Calculated properties

Formula, Symmetry, Case, Method, Result
Ga2Cu3Sc, No. 194, -, r2SCAN, energy above the hull (EAH) 35 meV/atom; cohesive energy E_c 3.88 eV atom⁻¹; density of states at the Fermi level 0.30 per eV per atom; γ_band 4.26 mJ/(mol K²); volumetric mass density 7.20 g/cm³
CsCl-type AlRu, -, -0.5% (110) biaxial strain, PBEsol+DMFT, Sommerfeld coefficient 4.498 mJ/(mol K²)
ordered Ga0.5Al0.5Sb0.5As0.5, No. 160, -, r²SCAN+rVV10, C_V at 50 K 15.0 J/(mol K); C_V at 100 K 28.8 J/(mol K); C_V at 200 K 41.6 J/(mol K); C_V at 298 K 45.8 J/(mol K); C_V at 600 K 48.8 J/(mol K); C_V at 1000 K 49.4 J/(mol K)
IrNaP, No. 129, -, "r²SCAN, harmonic, at constant volume", harmonic vibrational heat capacity at 298 K calculated with r2SCAN 68.7 J/(mol K)
tarbuttite (Zn2PO5H), -, -, r2SCAN, C_V at 50 K 23.4 J/(mol K); C_V at 100 K 61.2 J/(mol K); C_V at 200 K 113.4 J/(mol K); C_V at 298 K 145.8 J/(mol K); C_V at 600 K 189.9 J/(mol K); C_V at 1000 K 207.0 J/(mol K)
GaNi3Co4, No. 139, -1% (001) biaxial strain, PBEsol+DMFT, Sommerfeld coefficient 114.24 mJ/(mol K²)
Al3Zn2Ag, No. 36, -, r2SCAN, energy above the hull (EAH) 87 meV/atom; cohesive energy E_c 2.70 eV atom⁻¹; density of states at the Fermi level 0.21 per eV per atom; γ_band 2.94 mJ/(mol K²); volumetric mass density 5.23 g/cm³
Pt9Ni2Mg, No. 123, -, r2SCAN, energy above the hull (EAH) 13 meV/atom; cohesive energy E_c 5.45 eV atom⁻¹; density of states at the Fermi level 1.04 per eV per atom; γ_band 29.4 mJ/(mol K²); volumetric mass density 18.04 g/cm³; formation energy with SOC -0.252 eV atom⁻¹
Sc2MnAl3, R-3m, -, r2SCAN, energy above the hull (EAH) 0.0 meV/atom; cohesive energy E_c 4.18 eV atom⁻¹; density of states at the Fermi level 0.58 per eV per atom; γ_band 8.16 mJ/(mol K²); volumetric mass density 3.53 g/cm³
TiHfSb, I4mm, -, PBEsol+DMFT, Sommerfeld coefficient 9.381 mJ/(mol K²)
Sc3Hf4NbN8, R-3m, -, r2SCAN, energy above the hull (EAH) 34 meV/atom; cohesive energy E_c 7.11 eV atom⁻¹; density of states at the Fermi level 0.25 per eV per atom; γ_band 9.4 mJ/(mol K²); volumetric mass density 9.62 g/cm³; formation energy with SOC -1.967 eV atom⁻¹
Y2BaO4, No. 62, -, "r²SCAN, quasi-harmonic to first order, at constant pressure, with the electrons' part, if any", r2SCAN isobaric heat capacity at 300 K 150.5 J/(mol K)